First-principles data

At the PBEsol level, monoclinic Mg2CaK2Te4 (space group C2/m, no. 12) shows a compression modulus of 20 GPa.